Computed values

PdAu2 (I4/mmm) by PET-MAD-S 1.6 (machine-learned potential) -> unit cell volume 100.9 Å³, number of atoms in the cell 6
orthorhombic ordered In0.75Ga0.25As0.75Sb0.25 (Pmm2, #25) by GGA-PBEsol -> unit-cell volume 225.3 Å³, number of atoms in the cell 8
tetragonal Zr3GeO8 (P-4m2, #115) by MACE-MPA-0+D3(BJ) (machine-learned potential) -> cell volume V (12 atoms) 134.8 Å³, volume per atom 11.24 Å³
tetragonal KFeAs (P4/nmm, #129) by MACE-MPA-0 (machine-learned potential) -> unit cell volume 163.9 Å³, number of atoms in the cell 6
triclinic Co(SO4)F (P-1, #2) by r2SCAN+rVV10 -> volume of the unit cell 161.8 Å³, number of atoms in the cell 14, volume per atom 11.56 Å³
orthorhombic W3Ru3Cd (Pbcm, #57) by r2SCAN meta-GGA -> volume of the conventional unit cell (56 atoms) 871.9 Å³
trigonal TaNbC2 (P-3m1, #164) by SevenNet-0 (machine-learned potential) -> unit-cell volume 93.39 Å³, number of formula units Z 2
inverse perovskite LiBaF3 by PET-MAD-S 1.6 (machine-learned potential) -> cell volume V 63.15 Å³, number of atoms in the cell 5
Tl2SrPbI6 (C2/m) by GGA-PBEsol -> unit cell volume 808.4 Å³, number of formula units Z 2, volume per atom 40.42 Å³
Ti3VZnAlC2 (Cm) by r2SCAN meta-GGA -> conventional cell volume 423.4 Å³, number of formula units Z 4
YPtGa (P-62m) by r2SCAN meta-GGA -> unit cell volume 175.9 Å³, number of atoms in the cell 9
rhombohedral SrZnO2 (R-3m, #166) by HSE06 hybrid DFT -> unit-cell volume (hexagonal axes) 228.5 Å³, number of formula units Z 3
tetragonal RuPtNi2Ge2 (P4mm, #99) by PET-OMat-S (machine-learned potential) -> conventional cell volume 81.45 Å³, number of formula units Z 1
rhombohedral TlHoS2 (R-3m, #166) by r2SCAN+rVV10 -> conventional cell volume (hexagonal axes, Z = 3) 305.2 Å³
tetragonal NbW2 (I4/mmm, #139) by DFT-LDA -> cell volume V (Z = 2) 96.02 Å³
hexagonal Sc3CoCd (P63/mmc, #194) by r2SCAN meta-GGA -> cell volume (10 atoms) 209.7 Å³, volume per atom 20.97 Å³
ZrIr2Ga (I4/mmm) by r2SCAN+SOC -> volume of the conventional unit cell 126.4 Å³, number of atoms in the cell 8
tetragonal Lu16V15SbO64 (I-4m2, #119) by r2SCAN meta-GGA -> unit cell volume 2463 Å³, number of formula units Z 2
Pd5Ni7 (Cmmm) by EAM (force field) -> unit cell volume 307.1 Å³, number of atoms in the cell 24, volume per atom 12.80 Å³
In4As3Sb (R3m) by GFN1-xTB (tight binding) -> unit cell volume (hexagonal axes, 24 atoms) 712.8 Å³, volume per atom 29.70 Å³
orthorhombic AlB2Sb3 (Cmcm, #63) by rev-vdW-DF2 -> unit-cell volume (Z = 4) 600.9 Å³
trigonal Al3BN3P (P3m1, #156) by HSE06 hybrid DFT -> cell volume (8 atoms) 87.00 Å³
LuMgPd2 (P4/mmm) by r2SCAN meta-GGA -> conventional cell volume (Z = 1) 72.12 Å³
hexagonal Be2YN2Br (P-6m2, #187) by GGA-PBE -> unit cell volume (6 atoms) 75.17 Å³